Calculations on GaP (110) with an Yb overlayer with r2SCAN with HSE06 band edges (remark: this method failed a lab check: a barrier's change between two contacts on one III–V crystal; this method failed a lab check: a barrier's change between two nitrides or other such compounds on Si or Ge) yield an electron Schottky barrier of 1.07 eV and a hole Schottky barrier of 1.17 eV.

With r2SCAN+rVV10 with HSE06 band edges, we obtain for a C15 ZrW2 (100)/cubic MgSe (100) stack (remark: this method failed a lab check: a barrier's change between two metals on one substrate) an electron Schottky barrier of 0.37 eV and a hole Schottky barrier of 2.17 eV.

With r2SCAN+rVV10 with HSE06 band edges, we obtain for an orthorhombic Cu2SnTe3 (010)/cubic LuNiSb (110) stack (remark: this method failed a lab check: a barrier's change between two metals on one substrate) an electron Schottky barrier of 0.433 eV and a hole Schottky barrier of -0.0893 eV.

Calculations on a fcc Al (100)/orthorhombic K2PtS2 (011) stack, fit 2 with r2SCAN+rVV10 with HSE06 band edges (remark: this method failed a lab check: a barrier's change between two metals on one substrate) yield an electron Schottky barrier of 0.842 eV and a hole Schottky barrier of 1.56 eV.